First-principles data

Within r²SCAN, rhombohedral Sc2GeTe (R-3m) is found to have a bulk resistivity × MFP, c direction of 64.83 10⁻¹⁶ Ω m² and an energy relative to the P63/mmc phase of 19.88 meV/atom.
tetragonal TaAu (P4/nmm) (2 + 2 superlattice) was studied in r²SCAN, where its bulk resistivity × MFP, c direction equals 17.97 10⁻¹⁶ Ω m².
Within r²SCAN, BaLiSi (P63/mmc) is found to have a bulk resistivity × MFP, c direction of 20.19 10⁻¹⁶ Ω m².